tetragonal YOF, Mg substituting for Y (Mg_{Y})
functional: the study of a defect (r²SCAN, along one configuration coordinate)
FWHM of the defect emission band at room temperature: 0.80 eV
Huang-Rhys factor of the defect: 32.3

DyHg2 intermetallic [P6/mmm]
functional: r2SCAN meta-GGA
remark: metallic, and in good metals electrons carry most of the heat
ratio of bulk modulus to shear modulus: 2.21
longitudinal elastic wave velocity (vl): 3.02 km/s
shear-wave speed cs: 1.60 km/s
mean acoustic wave velocity: 1.79 km/s
Debye temp.: 186 K
κ_min: 0.42 W/(m K)

Fd-3m LaNi2(100) on Pca21 HfO2(100)
functional: r²SCAN+rVV10 with HSE06 band edges
remark: this method failed a lab check: a barrier's change between two metals on one substrate
Ec − EF at the interface: 1.28 eV
EF − Ev at the interface: 4.76 eV

Ti2Ta2Co intermetallic [I4/mmm], neutral Ta on the Co site (Ta_{Co}), 25-atom simulation cell, with respect to the elemental phases
functional: PET-OMat-S (machine-learned potential)
remark: doubtful: it relaxed to a cell whose proportions differ from the given one's by over 8%
energy of formation: 1.73 eV

Ca4LaTe5 (calcium lanthanum telluride) [I4/mmm]
functional: r²SCAN+rVV10
E_form: -1.89 eV atom⁻¹

KPbCrF6 (potassium lead chromium fluoride) [P-31c]
functional: r²SCAN+U shifted to the HSE06 gap
refractive index in the long-wavelength limit: 1.59
optical dielectric constant: 2.51
n(589 nm): 1.60
birefringence in the long-wavelength limit: 0.021
refractive-index anisotropy at 589 nm: 0.021
Abbe number: 47

CrMnGaC (chromium manganese gallium carbide) [P-3m1]
functional: r2SCAN meta-GGA
plasma frequency: 2.19 eV
√⟨v_F²⟩: 2.36 ×10⁵ m/s
ρλ: 26.0 ×10⁻¹⁶ Ω m²
minimum plasma frequency: 1.41 eV
largest principal value of ωp: 2.49 eV
resistivity scaling figure of merit ρλ for the best axis: 20.8 ×10⁻¹⁶ Ω m²

Ba2LaBiO6 (barium lanthanum bismuth oxide) [C2/m]
functional: r2SCAN meta-GGA
computed Eg^dir (with SOC): 2.75 eV
experiment: optical gap = 1.77 eV (monoclinic double perovskite, powder, diffuse reflectance)

tetragonal chalcocite (Cu2S), F substituting for S (F_{S})
functional: r²SCAN with HSE06 band edges
remark: further charges may be stable
0–0 transition energy for hole capture starting from charge state -1: 1.10 eV
Franck–Condon relaxation energy on hole trapping by the -1 charge state: 0.16 eV
average vibrational quantum for hole capture by a center of charge -1: 17 meV
classical barrier ΔEb for non-radiative hole capture in the -1 charge state: 1.44 eV
emission peak energy for radiative hole capture in charge state -1: 0.95 eV
full width at half maximum of the emission band at room temperature for hole capture at charge -1: 0.22 eV

Sc2Cr4Al3C3 (scandium chromium aluminum carbide) [C2/c]
functional: r2SCAN meta-GGA
E_form: -0.41 eV atom⁻¹

RbHSeO4 [P1]
functional: HISS
computed largest energy gap near the Fermi level: 7.077 eV
computed E_LUMO − E_HOMO: 7.077 eV

Ba2Lu2O5 (barium lutetium oxide) [P4/mmm]
functional: HSE06 hybrid DFT
computed direct band gap: 3.428 eV